Simulation summary

When BeAcCeN₃ (P2₁/m) is calculated with r²SCAN, the mass per unit volume is 7.54 g/cm^3.

We ran r²SCAN+rVV10 on Er2SiBr2 (P-3m1) and found that its minimum erbium–silicon bond distance d_min is 2.81 Å and its minimum erbium–bromine bond distance d_min is 2.91 Å.

We ran r²SCAN on Zn₅Au₄Ti (P4/mmm) and found that its density of states at the Fermi level with spin-orbit coupling is 0.28 per eV per atom.

We ran HSE06 on AlGaYLa (Amm2) and found that its density of states N(E) averaged over approximately E_F ± 0.2 eV is 0.529 states/eV per atom, its average Fermi velocity is 2.955 10⁵ m/s, its Hill-averaged shear modulus G_H is 35.92 GPa, its E_Hill is 88.78 GPa, its Poisson's ratio (Voigt–Reuss–Hill average) is 0.236 and its v_L (polycrystal) is 4.571 km/s.